DFT results

We ran DFT (r2SCAN) on the (114) surface of Co2NbAl (I4/mmm) and found that its work function is 4.5 eV. When the Er5Au2Bi (001) surface (I4/mcm) (terminated by 2 Er over ErAu2) is calculated with DFT (r2SCAN), the work function is 3.0 eV. We ran DFT (r2SCAN) on the La2IrIn8 (100) surface (P4/mmm) (terminated by 5 In over La2IrIn3) and found that its work function is 4.2 eV. We ran DFT (r2SCAN) on the La2PdCu (011) surface (Amm2) (terminated by a half-occupied layer of La over Cu) and found that its work function is 2.8 eV. We ran r2SCAN+rVV10 on the ThCr2Si2-type BaRu2As2 (101) surface (I4/mmm) (11.8-Å-thick slab) and found that its work function is 4.2 eV. When the HfZrN2 (10-11) surface (R-3m) (terminated by N over Hf) is calculated with DFT (r2SCAN), the work function is 3.5 eV. We ran DFT (r2SCAN) on the TaMo2B2 (100) surface (P4/mbm) (terminated by Mo over B) and found that its work function is 4.4 eV. When the GdFe2B2 (100) surface (I4/mmm) (5.4-Å-thick slab) is calculated with PBEsol+SOC, the work function is 4.0 eV. We ran r2SCAN+SOC on the Y2InN (110) surface (Cmcm) (10.3-Å-thick slab) and found that its work function is 3.1 eV. When the (11-21) surface of ErAgPb (P-62m) (ending in 2 Pb over 2 Er) is calculated with DFT (r2SCAN), the work function is 4.1 eV. We ran DFT (r2SCAN) on the Cr5Te6 (11-21) surface (P-31m) and found that its work function is 4.8 eV. As measured, Cr2B (phase not stated) has a work function of 2.46 eV (thermionic emission). We ran hybrid DFT (HSE06) on the tetragonal Cr2B (101) surface (8.1-Å-thick slab) and found that its work function is 4.2 eV. When the ScRh4In3 (101) surface (I4/mmm) (terminated by In over Rh and Sc) is calculated with DFT (r2SCAN), the work function is 4.2 eV. When the Zr5AlPb3 (10-10) surface (P63/mcm) (terminated by Pb over Zr) is calculated with DFT (r2SCAN), the work function is 4.2 eV. We ran v2-sregTM on the Zr2Ag3 (110) surface (I4/mmm) (7.1-Å-thick slab) and found that its work function is 4.1 eV. When the Ba5Ga2Al3Sn (10-10) surface (P-6m2) (terminated by 2 Ba over 2 Al) is calculated with DFT (r2SCAN), the work function is 2.5 eV. When the Mn3Ru3ZnP4 (0001) surface (P-6m2) (terminated by Zn (out of Mn3ZnP) over Ru3P3) is calculated with DFT (r2SCAN), the work function is 4.2 eV. When the CsUZrTe5 (001) surface (Pmma) (terminated by Te over Cs) is calculated with r2SCAN+rVV10, the work function is 4.4 eV. When the Au3CuIn (001) surface (P21/c) (8.3-Å-thick slab) is calculated with r2SCAN+SOC, the work function is 4.6 eV. When the Mn2CuAl (110) surface (P4/mmm) is calculated with DFT (r2SCAN), the work function is 4.2 eV. When the Y3InO (001) surface (Ama2) (terminated by Y over Y and O) is calculated with r2SCAN+rVV10, the work function is 3.5 eV. We ran DFT (r2SCAN) on the Sc2Ga (11-20) surface (P63/mmc) and found that its work function is 3.7 eV. We ran r2SCAN+rVV10 on the RuIr (10-10) surface (P-3m1) (9.4-Å-thick slab) and found that its work function is 5.2 eV. We ran DFT (r2SCAN) on the (100) surface of Ta4CoP (P4/mcc) (ending in half a plane of P over Ta) and found that its work function is 4.3 eV. We ran DFT (r2SCAN) on the (100) surface of Ca3YTi4O12 (Pm) (ending in 2 O over O, CaYTi2, O, 2 O, 2 O and O) and found that its work function is 2.9 eV. When a (10-10) film of Sc3RhAl3Sn2 (thickness: approx. 12 Å, indexing: ordered cell) is calculated with DFT-PBEsol, the work function is 3.7 eV. When the (112) surface of Fe3Al2Si4 (Cmcm) (no spin) is calculated with DFT (r2SCAN), the work function is 4.5 eV. When the RuSi (100) surface (C2/m) (terminated by RuSi over RuSi) is calculated with DFT (r2SCAN), the work function is 4.9 eV. When the (001) surface of CaPtSi3 (I4mm) (ending in half a plane of Ca over Si) is calculated with DFT (r2SCAN), the work function is 3.3 eV. When the Y3ScAl8 (10-11) surface (R3m) (terminated by Al over Y, 3 Al, Y, Al and Sc) is calculated with DFT (r2SCAN), the work function is 3.6 eV. When the Cr3Mn2 (215) surface (I4/mmm) is calculated with r2SCAN+rVV10, the work function is 4.0 eV. We ran DFT (r2SCAN) on the (100) surface of HfRuSi (Pnma) (6.4 Å film) and found that its work function is 4.7 eV.